When intermetallic LiSrBi in P63/mmc is calculated with r²SCAN+rVV10, the D_calc is 5.76 g/cm³, the signed distance to the hull of all other phases (positive above) is 12 meV per atom and the E_coh per atom is 3.04 eV per atom. When Br2Ca2CuO2 in I4/mmm is calculated with r²SCAN linear response, Monte Carlo, the Néel temperature from linear-response theory is 234 K. When yttrium nickel oxide (YNiO3) in P21/c (double counting: following, kelvin: 600) is calculated with PBEsol+DMFT at 600 K, paramagnetic, the DMFT band gap in the paramagnetic phase is 0.9 eV, the maximum single-axis long-lived local moment of the paramagnetic phase from DMFT is 1.6 μ_B and the largest instantaneous local magnetic moment along one axis from DMFT is 1.76 μ_B. We ran optB86b-vdW on AgCuI2 in Pccm and found that its calculated band gap E_g is 1.20 eV. We ran PBE0@PBE on lithium niobium oxide (LiNbO3) in C2/m (-0.5% uniaxial strain along [010]) and found that its calculated band gap E_g is 6.34 eV. In experiments on unstrained LiNbO3 (trigonal, R3c), the band gap is 4.0 eV. When rock-salt BaTe (-0.75% uniaxial strain along [110]) is calculated with rSCAN (remark: doubtful), the effective mass of electrons is 0.37 m_e. We ran PBEsol, with HSE06's band energies on Cd2SiO4 in Fd-3m (carriers: electrons) and found that its electron mobility along the highest-mobility axis (full matrix elements) is 160 cm2/V·s, its product of the electron mobility and the 3/2 power of the relative DOS effective mass is 26 cm2/V·s, its electron momentum relaxation time is 28 fs, its magnitude of the thermoelectric power α for electron doping of 10¹⁸ cm⁻³ within that model is 290 uV/K, its share of electron resistivity from LA and TA phonon scattering (nearest 5%) is 0.0 % and its electron density-of-states effective mass (HSE06) is 0.31 m_e. We ran VASP (PBEsol with hybrid band edges) on silicon containing 10^19.7 gallium atoms per cm³ and grown at 1200 °C and found that its log₁₀ of the valence-band hole concentration in cm⁻³ is 19.70, its acceptor transition level relative to the VBM is 0.0431 eV and its supersaturation expressed as a chemical potential difference is -0.190 eV. We ran r²SCAN, for the best-conducting or the mean polarisation on BaPtGe in P213 and found that its lowest plasmon energy (best-conducting or mean polarization) is 10.75 eV. When palladium gold tin antimonide (PdAuSnSb) in P3m1 is calculated with GGA-PBEsol, the mean density of states in a window of roughly ±0.2 eV centred on E_F is 0.388 states/eV per atom, the average band velocity magnitude at E_F is 8.746 10⁵ m/s, the G_Hill is 30.05 GPa, the Young's modulus E in the Hill approximation is 82.37 GPa, the elastic tensor component C11 is 137.6 GPa and the elastic tensor component C12 is 96.33 GPa. When Al2NP in R3m (-2.4% biaxial strain in the (0001) plane) is calculated with PBE+D3(BJ), the G_Hill is 51.58 GPa, the Young's modulus E in the Hill approximation is 135.9 GPa, the elastic tensor component C11 is 186.5 GPa, the elastic tensor component C12 is 67.60 GPa, the elastic tensor component C13 is 86.77 GPa and the elastic tensor component C33 is 293.5 GPa. When CuCo2O3 in R-3m is calculated with r²SCAN+U, the D_calc is 5.97 g/cm³, the signed distance to the hull of all other phases (positive above) is 84 meV per atom and the DOS at the Fermi level is 0.44 per eV per atom.